DFT results

compound  space group  system  method  remark  result  experiment
La$_2$SiO$_4$Te  Pbcm  T = 600 K  r2SCAN meta-GGA  -  phonon frequency below which 50% of the heat is carried 57 cm^-1; phonon frequency below which 90% of the heat is carried 258 cm^-1  -
Ba2Pd2Al  C2/c  -  r2SCAN meta-GGA  -  electronic density of states at the Fermi level N(E$_F$) 0.28 per eV per atom  -
YCo(CN)6  P63/mmc  -  r2SCAN meta-GGA  -  average QTAIM charge of Y 2.36 e; average QTAIM charge of Co 1.02 e; average QTAIM charge of C 0.95 e; average QTAIM charge of N -1.51 e  -
alpha-Cu$_3$(AsO$_4$)$_2$  P2$_1$/c  -  r2SCAN and HSE06  -  ε$_{inf}$ 3.72; phonon contribution to the static permittivity 6.14; n 1.93; birefringence 0.083; sub-bandgap reflectance 0.100; electronic polarisability 16.8 Å³ per formula unit  refractive index 1.9 (lammerite, at 589 nm)
Cs$_3$MnO$_3$  P$\bar{1}$  -  r2SCAN+SOC  -  Mn orbital moment for magnetization along [−0.45 0.80 1] -0.024 μ_B  -
Na4NiRuO6  No. 5  -  r2SCAN+U  -  density of states effective mass for electrons 13 m_e; N$_c$ at 300 K 1.1e+21 cm⁻³; CB1–CB2 separation within the CBM spin channel 0.73 eV; hole effective mass 11 m_e; hole density-of-states effective mass 17 m_e; hole effective density of states (Nv) at 300 K 1.8e+21 cm⁻³  -
TlGdW$_2$O$_8$(100)  I$\bar{4}$  -  r2SCAN meta-GGA  -  surface energy γ 0.51 J m⁻²  -
WMoSe$_2$S$_2$  P$\bar{6}$m2  $\mathrm{V_{Se}}$ defect  HSE06 hybrid DFT  -  acceptor level (0/-) above E$_v$ 1.25 eV; acceptor level (0/-) below E$_c$ 0.01 eV  -
TlNi$_4$O$_8$(120)  I4/m  -  r2SCAN meta-GGA  -  surface energy γ 1.31 J m⁻²  -
Cr$_2$Ru$_5$Rh$_5$  Pmma  (2,2) superlattice  DFT (PBEsol)  -  formation energy 0.03 eV atom⁻¹  -
wurtzite AlN  P63mc  Co on Al's site  r2SCAN with HSE06 band edges  -  double donor level (2+/+) above E$_v$ 0.54 eV; double donor level (2+/+) below E$_c$ 5.05 eV; donor level (+/0) above E$_v$ 1.21 eV; donor level (+/0) below E$_c$ 4.39 eV; acceptor level (0/-) above E$_v$ 2.51 eV; acceptor level (0/-) below E$_c$ 3.09 eV  -
WMoSeTe3  -  sheet  HSE06 hybrid DFT  doubtful  ionization potential (IP) 5.41 eV  -